Calculated properties

| Crystal | Space group | Method | Result |
|---|---|---|---|
| Hf3Sn2O8 | Pc, monoclinic | r2SCAN | conventional cell volume (Z = 2) 365.0 Å³ |
| HgO | R3m | PET-OMat-S (machine-learned potential) | unit cell volume (hexagonal axes, Z = 9) 335.4 Å³ |
| K2Cu2TeO6 | C2/m, monoclinic | r2SCAN+U | unit-cell volume (Z = 2) 313.3 Å³; volume per atom 14.24 Å³ |
| W | - | PBE | unit cell volume (2 atoms) 32.30 Å³; volume per atom 16.15 Å³ |
| NiPtCuIn | Pmmm, orthorhombic | r2SCAN | unit cell volume 56.84 Å³; number of formula units Z 1 |
| ZrTiHf2O8 | C222, orthorhombic | PBEsol | unit cell volume 320.0 Å³; number of atoms in the cell 24 |
| PdTl2Br6 | Fm-3m, cubic | BLYP | cell volume V 1258 Å³; number of formula units Z 4 |
| NiAs-type BaO | P63/mmc, hexagonal | r2SCAN+rVV10 | cell volume 80.89 Å³; number of atoms in the cell 4 |
| NbSiC2 | P63mc, hexagonal | PBEsol | volume of the conventional unit cell 97.40 Å³; number of atoms in the cell 8; volume per atom 12.18 Å³ |
| LiGaSe2 | P3m1, trigonal | r2SCAN+rVV10 | conventional cell volume (4 atoms) 91.56 Å³ |
| Ba3Pt3F16 | P-1, triclinic | r2SCAN | unit-cell volume (22 atoms) 333.1 Å³ |
| LiLaPbP2 | Pmmm, orthorhombic | PBEsol | conventional cell volume 106.3 Å³; number of atoms in the cell 5 |
| LiHfIrSi | F-43m, cubic | PBEsol | unit-cell volume (16 atoms) 230.5 Å³ |
| LaMnFeIr2As12 | P-1, triclinic | SevenNet-0 (machine-learned potential) | cell volume V (17 atoms) 309.2 Å³; volume per atom 18.19 Å³ |
| In3GaTe2Se2 | R3m, rhombohedral | rev-vdW-DF2 | cell volume V (hexagonal axes) 757.4 Å³; number of atoms in the cell 24 |
| MnPb8O | Pmmn, orthorhombic | r2SCAN | cell volume V 556.6 Å³; number of atoms in the cell 20; volume per atom 27.83 Å³ |
| Sr2HfPbO6 | Pmm2 | PBEsol | volume of the conventional unit cell 144.9 Å³; number of atoms in the cell 10 |
| Ba24AuZr5O34(O2) | P1, triclinic | r2SCAN0 | unit cell volume (Z = 1) 1210 Å³ |
| RuTi3Ni4Ge4 | P3m1, trigonal | PET-OMat-S (machine-learned potential) | unit cell volume 165.7 Å³; number of formula units Z 1 |
| c-ZrO2 | - | PET-OMAD-S (machine-learned potential) | volume of the unit cell (12 atoms) 129.7 Å³ |
| NaCu3S3 | P-31m, trigonal | r2SCAN | conventional cell volume 251.9 Å³; number of atoms in the cell 14; volume per atom 17.99 Å³ |
| NdGa2 | P6/mmm, hexagonal | r2SCAN | cell volume (3 atoms) 67.38 Å³ |
| InBr | Pm-3m, cubic | PET-MAD-S 1.6 (machine-learned potential) | unit-cell volume (2 atoms) 62.93 Å³ |
| BaPdP | P63/mmc, hexagonal | HSE06 | volume of the unit cell (Z = 2) 145.8 Å³; volume per atom 24.30 Å³ |
| GaSe | C2/m, monoclinic | PET-OMat-S+D3(BJ) (machine-learned potential) | unit cell volume (Z = 12) 590.3 Å³ |
| FeVO3 | R-3, rhombohedral | HSE06 | unit cell volume (hexagonal axes, Z = 6) 301.5 Å³; volume per atom 10.05 Å³ |
| CaNi2Pd2Al6 | Amm2 | PET-OMat-S (machine-learned potential) | unit cell volume 350.9 Å³; number of formula units Z 2 |
| B6P5N | P31m, trigonal | MACE-MPA-0 (machine-learned potential) | unit cell volume (12 atoms) 133.9 Å³ |
| Hf2Zr8CuAu | I4/mmm, tetragonal | HSE06 | unit cell volume (24 atoms) 523.2 Å³; volume per atom 21.80 Å³ |
| Ta4Ru2NiPdSn4 | I-4, tetragonal | MACE-MPA-0 (machine-learned potential) | cell volume V 464.2 Å³; number of atoms in the cell 24 |
| MnCoAl | P4/nmm, tetragonal | r2SCAN | unit cell volume 68.64 Å³; number of atoms in the cell 6 |
| LiBi3 | Pmmm | r2SCAN | unit cell volume 117.6 Å³; number of formula units Z 1; volume per atom 29.40 Å³ |